| Formula | Symmetry | System | Functional | Result |
|---|---|---|---|---|
| Fe2SnGe | Fm-3m, No. 225 | - | DFT (PBEsol) | volume 13 A^3/atom |
| CaNi3ZnAl | P2/m, No. 10 | - | r2SCAN meta-GGA | calcium electric field gradient (V_zz) 3.96 ×10²¹ V/m²; (V_xx − V_yy)/V_zz at the Ca site 0.31; abs(C_Q) for Ca 3.91 MHz; highest Ca NQR frequency 0.830 MHz; zinc electric field gradient (V_zz) 6.59 ×10²¹ V/m²; (V_xx − V_yy)/V_zz at the Zn site 0.43 |
| TiNiAl2 | P4/mmm, No. 123 | - | r2SCAN meta-GGA | unscreened plasma energy of the conduction electrons 3.83 eV; minimum unscreened plasma energy over polarizations 2.72 eV; energy of the lowest-lying plasmon 17.23 eV; quasi-static Q_LSPR (−ε_1/ε_2) at 633 nm 0.03; solar absorptivity of the opaque material 43 %; visible light transmittance of a 10 nm film 30 % |
| In3I2Cl | I4/mmm, No. 139 | - | r2SCAN+rVV10 | distance to the convex hull 97 meV/atom; E_coh per atom 2.61 eV/atom; mass per unit volume 4.65 g/cm^3; formation energy with SOC -0.574 eV/atom |
| RbSnP | R3m, No. 160 | - | DFT (PBEsol) | volume 30 A^3/atom |
| Ni4AuGa3 | P4/mmm | - | r2SCAN meta-GGA | elastic constant C11 259 GPa; elastic constant C12 113 GPa; elastic constant C13 166 GPa; elastic constant C33 200 GPa; elastic constant C44 83.2 GPa; elastic constant C66 17.8 GPa |
| MnCrN2 | P63/mmc, No. 194 | - | r2SCAN meta-GGA | minimum chromium–nitrogen bond distance d_min 2.04 Å; minimum manganese–nitrogen bond distance d_min 2.12 Å |
| B20 ruthenium monosilicide | - | point defect In_Si | DD-RSH-CAM | (0/-1) level relative to the valence band maximum 0.01 eV; (0/-1) level's depth below the conduction band minimum 0.49 eV |
| MgCd2Se3 | P-3m1 | (10-10) surface, 6.8 Å film | r2SCAN meta-GGA | surface ionization energy 4.9 eV |
| Fm-3m KH(100) on Fd-3m Si(100) | - | - | r2SCAN+rVV10 | shortest distance across the interface 1.66 Å; interfacial dipole -5.03 eV |
| Y2SnSe4 | C2/m, No. 12 | - | r2SCAN+rVV10 | hole effective mass m_h* at 4° from the (100) normal 0.37 m_0; hole effective mass m_h* at 4° from [001] 0.77 m_0; m_h* (∥ b) 0.92 m_0 |
| C8H6AgN3O2 | P21/c, No. 14 | - | r2SCAN+SOC | energy separation of the spin-split valence bands 0.00 meV; α (VB spin splitting) 0.00 eV Å; conduction band spin-splitting energy 0.00 meV; SOC-induced spin-splitting parameter α (conduction band) 0.00 eV Å |